- NbMo₂In₉ (Fmmm): HSE12s volume of the conventional unit cell (48 atoms) 973.8 Å³
- Ti₄Mo (P2₁/m): DFT-r2SCAN volume of the conventional unit cell (Z = 2) 166.5 Å³
- Hf₄BC₃ (Pm3̄m): DFT-PBEsol volume of the conventional unit cell (Z = 1) 100.5 Å³
- MgZnTe₂O₈ (P2): DFT-PBEsol volume of the conventional unit cell 133.8 Å³, number of atoms in the cell 12
- SnH (P4₂/mmc): DFT-PBEsol volume of the conventional unit cell 63.16 Å³, number of atoms in the cell 4, volume per atom 15.79 Å³
- Ge7C (P-43m): DFT (LDA) volume of the conventional unit cell 150.8 Å³, number of atoms in the cell 8
- Ca6Pt5RhF24 (P-1): DFT-HSE06 volume of the conventional unit cell (36 atoms) 508.3 Å³
- ZnTl2SnAs4 (I-42m): HISS volume of the conventional unit cell 435.3 Å³, number of atoms in the cell 16
- CaAu₃Ni₂ (P6/mmm): DFT-PBEsol volume of the conventional unit cell 104.6 Å³, number of atoms in the cell 6, volume per atom 17.44 Å³
- Mg₂In₂N₃ (P3̄m1): DFT-r2SCAN volume of the conventional unit cell (Z = 2) 191.7 Å³
- Tl₂Sn₂S₃ (C2/c): DFT-r2SCAN volume of the conventional unit cell 803.0 Å³, number of atoms in the cell 28
- orthorhombic palladium monogermanide: HSE12s volume of the conventional unit cell (8 atoms) 127.4 Å³
- Al₃Fe (Pm3̄m): MEAM (force field) volume of the conventional unit cell (Z = 1) 58.39 Å³
- CuMgMo₂N₃ (P3̄m1): DFT-r2SCAN volume of the conventional unit cell 436.0 Å³, number of formula units Z 6
- CoSi (P4/mmm): WC volume of the conventional unit cell (Z = 1) 21.07 Å³, volume per atom 10.54 Å³
- WNi₃Ga₂ (P4/mmm): DFT-r2SCAN volume of the conventional unit cell (Z = 1) 73.56 Å³
- Na₂Au₂TeSe (Amm2): MACE-MPA-0 (machine-learned potential) (remark: doubtful) volume of the conventional unit cell 315.7 Å³, number of formula units Z 2
- Cs₂CdCl₂F₂ (I4/mmm): DFT-PBE volume of the conventional unit cell (14 atoms) 428.2 Å³, volume per atom 30.59 Å³
- TaTiN₂ (Cmc2₁): HSEsol volume of the conventional unit cell (Z = 4) 159.1 Å³
- SnGe₃Se₄ (Pm): DFT (LDA) volume of the conventional unit cell 178.8 Å³, number of formula units Z 1
- HfMnSb (P4/nmm): DFT-r2SCAN volume of the conventional unit cell (6 atoms) 111.8 Å³, volume per atom 18.63 Å³
- YCu (Pm3̄m): DFT-r2SCAN volume of the conventional unit cell (2 atoms) 41.54 Å³, volume per atom 20.77 Å³
- B20 manganese monosilicide (P2₁3): optB88-vdW volume of the conventional unit cell 92.80 Å³, number of formula units Z 4
- CdZn₄Te₅ (I4̄m2): bond-order (force field) volume of the conventional unit cell 571.9 Å³, number of atoms in the cell 20